Q: What does DFT-r2SCAN give for Nb2Ge in #189 (remark: the magnetic order is undecided)?
A: The net moment per formula unit is 0.10 μB.

Task: estimate the DFT-r2SCAN result for Zr3Cu2Zn in #227.
Answer: net moment per formula unit 0.00 μB

Q: What does DFT-r2SCAN give for Be2GeO4 in #122?
A: The net moment per formula unit is 0.00 μB.

Task: estimate the DFT-r2SCAN result for CsRb2RhO4 in #119 (remark: another spin order may be lower).
Answer: net moment per formula unit 2.0 μB